First-principles data

DFT (r2SCAN) run on ScCrAs2 in R-3m finished: magnetisation = 0.46 T, spin polarisation at Fermi level = -12 %
DFT (r2SCAN) run on RhPdCu3 in Cm finished: colour CIELAB (L*) = 85, colour CIELAB (a*) = 1, colour CIELAB (b*) = 4, colour CIELAB (C*) = 4
r2SCAN with HSE06 band edges run on Ba6SnNb4O18 in R-3m, N on O's site, site 18h at 0.16 0.84 0.69 finished: unpaired electrons (charge +2) = 1, unpaired electrons (charge 0) = 1, unpaired electrons (charge -1) = 0.00
hybrid DFT (HSE06) run on K5AgO2Te in P4/mmm finished: calculated smallest direct gap = 2.786 eV, hole mass (harmonic mean over directions) = 1.490 m_e, shear modulus (Hill average) = 10.74 GPa, Young's modulus (Hill average) = 27.95 GPa, elastic constant C11 = 42.07 GPa, elastic constant C12 = 8.94 GPa
DFT (r2SCAN) run on niobium hemicarbide in P-3m1 finished: calculated band gap = 0.00 eV; vs measured: NbC0.5 (alloy, orthorhombic): band gap = 0 eV (a metal, no gap)
DFT (r2SCAN) run on La5GaAl2 in I4/mcm finished: hydrostatic bulk modulus = 41.9 GPa
DFT-PBEsol run on LaPtZn2 in R3m finished: density of states within about 0.2 eV of the Fermi level = 0.604 states/eV per atom, mean Fermi velocity = 4.628 10⁵ m/s, shear modulus (Hill average) = 26.43 GPa, Young's modulus (Hill average) = 71.91 GPa, elastic constant C11 = 143.0 GPa, elastic constant C12 = 90.62 GPa
hybrid DFT (HSE06) run on Mg2HfGa5(100) surface in I4/mmm, 6.0 Å film finished: calculated band gap = 0.00 eV
DFT (r2SCAN) run on Li2BaBi2 in I4/mmm finished: magnetic moment = 0.00 μB per atom
DFT (r2SCAN) run on SnCd3SeTe3 in Amm2, +3% shear strain between [100] and [010] finished: calculated band gap = 0.21 eV
DFT (r2SCAN) run on Li2Mg2Si4O11 in P-1, at 300 K finished: lattice thermal conductivity = 2.3 W/(m K), isotopically pure lattice thermal conductivity = 2.3 W/(m K), lattice thermal conductivity in 100 nm grains = 1.9 W/(m K), lattice thermal diffusivity = 0.90 mm²/s, isochoric heat capacity = 2.52 MJ/(m³ K), heat capacity weighted anharmonic linewidth percent of frequency = 7.8
DFT-PBEsol run on ordered Mg0.5Cd0.5CoNiIn in P-4m2, at 2 GPa finished: lattice constant a = 4.288 Å, lattice constant c = 6.122 Å, density = 8.876 g/cm³, mean distance to the nearest neighbour = 2.627 Å, shortest distance from Ni to its first shell of neighbours = 2.619 Å, longest distance from Ni to its first shell of neighbours = 2.649 Å
LDA (VWN) run on NiAlAs in F-43m, on the lattice of NiAlP finished: density of states within about 0.2 eV of the Fermi level = 0.204 states/eV per atom, mean Fermi velocity = 5.866 10⁵ m/s, largest spin moment on one atom = 0.000 μB
DFT (r2SCAN) run on rock-salt neodymium monophosphide(100) surface, outermost layer NdP, subsurface NdP finished: surface energy = 0.74 J/m²
hybrid DFT (HSE06) run on zinc-blende InP in F-43m finished: bulk modulus = 69 GPa; vs measured: bulk modulus = 72.3 GPa (zincblende)
DFT (r2SCAN) run on SrMgSn in P4/nmm, Mössbauer signal from 119Sn nuclei finished: isomer shift against CaSnO3 or SnO2 (Sn) = 1.81 mm/s, quadrupole splitting (Sn) = -0.43 mm/s, field gradient Vzz (Sn) = 5.17 ×10²¹ V/m², field gradient's asymmetry (Sn) = 0.00
MACE-MPA-0 (machine-learned potential) run on Si2Ge3C in Imm2, -0.5% biaxial strain in the (001) plane finished: lowest optical phonon at the zone centre (negative if imaginary) = 101.1 cm⁻¹
DFT (r2SCAN) run on TiMoZn6 in P4/mmm finished: wavelength (dip in reflectance) = 600 nm, reflectance (dip in reflectance) = 42 %
hybrid DFT (HSE06) run on Sr3MgPtO6(10-11) surface in R-3c, outermost layer O, subsurface SrMg, from the bulk band edges finished: surface ionization energy = 4.83 eV
DFT-PBEsol run on BeMn3Te4 in P3m1 (remark: not the ground state) finished: lowest optical phonon at the zone centre (negative if imaginary) = 24.96 cm⁻¹
DFT (r2SCAN) run on ScRh4CuGa2 in P4/mmm finished: states at the Fermi level = 0.37 per eV per atom
hybrid DFT (HSE06) run on bixbyite scandium sesquioxide, pair made of nitrogen at the oxygen position and fluorine at the oxygen position (remark: the host may rearrange around F_O–N_O(+5)) finished: transition level above valence band (+5/+3) = 0.98 eV, transition level below conduction band (+5/+3) = 4.72 eV
r2SCAN+U run on AgVTeO6 in P-31c finished: magnetic moment = 0.00 μB per atom
DFT (r2SCAN) run on Zn3GaAl in P63mc finished: field gradient Vzz (Ga) = -1.44 ×10²¹ V/m², field gradient's asymmetry (Ga) = 0.00, quadrupole coupling size (Ga) = 5.94 MHz, highest NQR line (Ga) = 2.97 MHz, field gradient Vzz (Al) = 0.26 ×10²¹ V/m², field gradient's asymmetry (Al) = 0.00
r2SCAN+rVV10 run on FeIr3 in Pm-3m finished: density of states within about 0.4 eV of the Fermi level = 0.861 states/eV per atom, spin polarisation near the Fermi level = 23.74 %, largest spin moment on one atom = 3.276 μB
DFT (r2SCAN) run on Ba2Ru2O7 in Ima2 finished: formation energy = -1.86 eV per atom
hybrid DFT (HSE06) run on gallium orthoniobate in C2/m, gallium-on-niobium antisite finished: transition level above valence band (-1/-2) = 2.41 eV, transition level below conduction band (-1/-2) = 2.71 eV
DFT (r2SCAN) run on Gd2W2O9 in P21/c, at 600 K finished: cubic forces at classical thermal displacements percent of harmonic = 19, four phonon percent of heat carrying phonons scattering = 8, tunnelling percent of conductivity = 44
DFT (r2SCAN) run on RbEuMo2O8 in P4/nnc finished: hole mass (in the ab plane) = 5.8 m_e, hole mass (along c) = 7.5 m_e
r2SCAN+rVV10 with HSE06 band edges run on CaF2(110) [Fm-3m] deposited on Sr3BiN(110) [Pm-3m] finished: valence offset (film less substrate) = -7.15 eV, conduction offset (film less substrate) = 1.62 eV
DFT (r2SCAN) run on Y4Pt3Zn in Imm2 finished: interband ε2 (0.5 eV) = 95, interband ε2 (0.75 eV) = 73, interband ε2 (1 eV) = 46, interband ε2 (1.25 eV) = 34, interband ε2 (1.5 eV) = 21, interband ε2 (2 eV) = 9.8
DFT (r2SCAN) run on VMn2Co3Ge2P in Amm2, (131) surface finished: surface energy = 1.45 J/m²